Calculated properties

Q: What does r²SCAN+U give for triclinic SrNb4VO12 (P1) (remark: without scattering by spins)?
A: The lattice thermal conductivity along the a axis at 300 K from the Boltzmann transport equation with r2SCAN+U is 4.06 W/m·K, the b-axis lattice thermal conductivity κl at T = 300 K from Boltzmann transport theory at the r²SCAN+U level is 3.61 W/m·K, the r²SCAN+U Boltzmann transport lattice thermal conductivity κ_lat along [001] at 300 K is 2.61 W/m·K, the r2SCAN+U Boltzmann-transport lattice thermal conductivity κl along the highest-κ direction at 300 K is 4.07 W/m·K and the r2SCAN+U BTE mean phonon thermal conductivity at 300 K neglecting phonon-isotope scattering is 3.43 W/m·K.

Q: What does r²SCAN+U give for SrCu2O2 (I41/amd)?
A: The lattice thermal conductivity along the a axis at 300 K from the Boltzmann transport equation with r2SCAN+U is 2.59 W/m·K, the b-axis lattice thermal conductivity κl at T = 300 K from Boltzmann transport theory at the r²SCAN+U level is 2.59 W/m·K, the r²SCAN+U Boltzmann transport lattice thermal conductivity κ_lat along [001] at 300 K is 2.82 W/m·K, the r2SCAN+U Boltzmann-transport lattice thermal conductivity κl along the highest-κ direction at 300 K is 2.82 W/m·K, the MFP above which phonons contribute half of κL at 300 K from the Boltzmann transport equation with r²SCAN+U is 9.3 nm and the r2SCAN+U BTE mean phonon thermal conductivity at 300 K neglecting phonon-isotope scattering is 2.68 W/m·K.